DFT results

Crystal	Symmetry	Case	Theory	Remark	Result
RbInC2O6	R-3	-	SevenNet-0 (machine-learned potential)	-	elastic modulus C44 12.23 GPa; Poisson's ratio (Voigt–Reuss–Hill average) 0.298; aggregate compressional wave velocity VP 4.123 km s⁻¹; transverse elastic wave velocity in the polycrystal 2.212 km s⁻¹; θD^el 298.8 K
Ti3Mo2Al	P4/mmm	-	EAM (force field)	doubtful: it relaxed to a cell whose proportions differ from the given one's by over 8%	elastic modulus C44 77.46 GPa; Poisson's ratio (Voigt–Reuss–Hill average) 0.318; aggregate compressional wave velocity VP 5.811 km s⁻¹; transverse elastic wave velocity in the polycrystal 3.001 km s⁻¹; θD^el 390.0 K
YRh2GaPb	P4/nmm	-	MACE-MPA-0 (machine-learned potential)	-	elastic modulus C44 23.05 GPa; Poisson's ratio (Voigt–Reuss–Hill average) 0.414; aggregate compressional wave velocity VP 3.668 km s⁻¹; transverse elastic wave velocity in the polycrystal 1.407 km s⁻¹; θD^el 173.7 K
Cd3HgS2Se2	R3m	-	PET-OMat-S (machine-learned potential)	-	elastic modulus C44 13.81 GPa; Poisson's ratio (Voigt–Reuss–Hill average) 0.348; aggregate compressional wave velocity VP 3.508 km s⁻¹; transverse elastic wave velocity in the polycrystal 1.692 km s⁻¹; θD^el 186.0 K
Zr3PO	R-3	-	SevenNet-0 (machine-learned potential)	-	elastic modulus C44 48.15 GPa; Poisson's ratio (Voigt–Reuss–Hill average) 0.388; aggregate compressional wave velocity VP 6.294 km s⁻¹; transverse elastic wave velocity in the polycrystal 2.695 km s⁻¹; θD^el 354.1 K
ordered GeS0.2Se0.6Te0.2	R3m	-	PET-OMAD-S (machine-learned potential)	-	elastic modulus C44 36.77 GPa; Poisson's ratio (Voigt–Reuss–Hill average) 0.256; aggregate compressional wave velocity VP 3.693 km s⁻¹; transverse elastic wave velocity in the polycrystal 2.116 km s⁻¹; θD^el 248.7 K
CsTlMg2Sb2	P-3m1	-	MACE-MPA-0 (machine-learned potential)	-	elastic modulus C44 12.00 GPa; Poisson's ratio (Voigt–Reuss–Hill average) 0.246; aggregate compressional wave velocity VP 2.768 km s⁻¹; transverse elastic wave velocity in the polycrystal 1.606 km s⁻¹; θD^el 162.6 K
In2Ga2TiN5	R3m	-	PET-OMat-S (machine-learned potential)	-	elastic modulus C44 50.21 GPa; Poisson's ratio (Voigt–Reuss–Hill average) 0.305; aggregate compressional wave velocity VP 6.160 km s⁻¹; transverse elastic wave velocity in the polycrystal 3.263 km s⁻¹; θD^el 454.9 K
MgTiCu4In2	P4/mmm	-	PET-OMat-S (machine-learned potential)	-	elastic modulus C44 65.53 GPa; Poisson's ratio (Voigt–Reuss–Hill average) 0.336; aggregate compressional wave velocity VP 4.361 km s⁻¹; transverse elastic wave velocity in the polycrystal 2.167 km s⁻¹; θD^el 289.6 K
BaCaAgAu2	I-4m2	-	PET-OMAD-S (machine-learned potential)	-	elastic modulus C44 19.72 GPa; Poisson's ratio (Voigt–Reuss–Hill average) 0.344; aggregate compressional wave velocity VP 2.889 km s⁻¹; transverse elastic wave velocity in the polycrystal 1.408 km s⁻¹; θD^el 159.3 K
Hf2RuPdP2	I-42d	-	PET-MAD-S 1.6 (machine-learned potential)	-	elastic modulus C44 60.39 GPa; Poisson's ratio (Voigt–Reuss–Hill average) 0.381; aggregate compressional wave velocity VP 4.923 km s⁻¹; transverse elastic wave velocity in the polycrystal 2.158 km s⁻¹; θD^el 277.7 K
ordered Ba0.25Sr0.75InAs0.5P0.5	I4mm	1 + 1 superlattice	PET-MAD-S 1.6 (machine-learned potential)	-	elastic modulus C44 13.87 GPa; Γ-point frequency of the computational cell's topmost phonon branch 301.5 cm⁻¹; Poisson's ratio (Voigt–Reuss–Hill average) 0.261; aggregate compressional wave velocity VP 3.580 km s⁻¹; transverse elastic wave velocity in the polycrystal 2.037 km s⁻¹; θD^el 214.4 K
LaSc5N6	P-3m1	-	PET-MAD-S 1.6 (machine-learned potential)	-	elastic modulus C44 140.0 GPa; Poisson's ratio (Voigt–Reuss–Hill average) 0.180; aggregate compressional wave velocity VP 8.446 km s⁻¹; transverse elastic wave velocity in the polycrystal 5.276 km s⁻¹; θD^el 750.6 K
Fe2AuPdNi4	P4/mmm	-	SevenNet-0 (machine-learned potential)	-	elastic modulus C44 70.87 GPa; Poisson's ratio (Voigt–Reuss–Hill average) 0.358; aggregate compressional wave velocity VP 4.094 km s⁻¹; transverse elastic wave velocity in the polycrystal 1.925 km s⁻¹; θD^el 275.4 K
Mg2AuN	R-3m	-	PET-OMat-S (machine-learned potential)	-	elastic modulus C44 26.33 GPa; Poisson's ratio (Voigt–Reuss–Hill average) 0.299; aggregate compressional wave velocity VP 4.276 km s⁻¹; transverse elastic wave velocity in the polycrystal 2.289 km s⁻¹; θD^el 309.3 K
CaMg	Pm-3m	-	HSE12s+SOC	-	elastic modulus C44 26.67 GPa; Poisson's ratio (Voigt–Reuss–Hill average) 0.247; aggregate compressional wave velocity VP 5.204 km s⁻¹; transverse elastic wave velocity in the polycrystal 3.016 km s⁻¹; θD^el 313.8 K